Computed values

| Compound | Symmetry | System | Functional | Remark | Result |
|---|---|---|---|---|---|
| BaIn2O4 | P21/m | interstitial In | r2SCAN with HSE06 band edges | further charges may be stable | emission width at 300 K (hole capture at charge +1) 0.57 eV |
| Ba2MgIr | R3m | - | r2SCAN+rVV10 | - | mean Bader basin volume (Ba) 46.2 Å³; mean Bader basin volume (Mg) 11.9 Å³; mean Bader basin volume (Ir) 47.0 Å³ |
| SrIn2As2 | P63/mmc | - | r2SCAN+rVV10 | - | field gradient Vzz (Sr) 0.42 ×10²¹ V/m²; field gradient's asymmetry (Sr) 0.00; quadrupole coupling size (Sr) 3.11 MHz; highest NQR line (Sr) 0.518 MHz; field gradient Vzz (In) -10.5 ×10²¹ V/m²; field gradient's asymmetry (In) 0.00 |
| Na3YSb2Te6 | C2/m | - | r2SCAN+rVV10 | - | energy above hull 3 meV/atom; cohesive energy 3.24 eV/atom; density 5.18 g/cm³; formation energy with spin-orbit coupling -0.867 eV/atom |
| La6Ge2RuS14 | P3 | - | DFT (r2SCAN) | - | hole mass (in the ab plane) 32 m_e; hole mass (along c) 9.0 m_e |
| Ta2Ir2InSb | I-42d | - | DFT (r2SCAN) | - | vibrational free energy (50 K) 28 meV/atom; vibrational free energy (100 K) 24 meV/atom; vibrational free energy (200 K) 4 meV/atom; vibrational free energy (298 K) -27 meV/atom; vibrational free energy (600 K) -165 meV/atom; vibrational free energy (1000 K) -409 meV/atom |
| LiSr6Y2O9 | P-31m | (10-11) surface plane | DFT (r2SCAN) | - | work function 2.71 eV |
| HgMoCl5 | P-1 | - | r2SCAN+U+rVV10 | - | formation energy -1.01 eV per atom |